Computed values

* Sn2Zn3O5 [Imm2]: PBE unit cell volume (20 atoms) 300.7 Å³, volume per atom 15.04 Å³
* Sr2AlTaO6 [C2/m, monoclinic]: PET-OMAD-S (machine-learned potential) unit-cell volume (20 atoms) 234.6 Å³, volume per atom 11.73 Å³
* CdZn5S4Se2 [P3m1, trigonal]: r²SCAN cell volume (Z = 1) 257.8 Å³, volume per atom 21.48 Å³
* K4CdBi2 [R-3m, rhombohedral]: r²SCAN conventional cell volume (hexagonal axes, Z = 3) 989.1 Å³, volume per atom 47.10 Å³
* Sr2PtNi3 [R-3m, rhombohedral]: r2SCAN+rVV10 cell volume (hexagonal axes, Z = 3) 309.3 Å³
* Ru3CoNi2 [Cm, monoclinic]: MACE-MPA-0 (machine-learned potential) unit cell volume 150.4 Å³, number of formula units Z 2
* Rb6Au4BrCl [I4/mmm, tetragonal]: r²SCAN unit-cell volume (24 atoms) 815.2 Å³
* Mg2Zn3CdSe4Te2 [P1]: PET-OMAD-S (machine-learned potential) volume of the conventional unit cell 317.6 Å³, number of formula units Z 1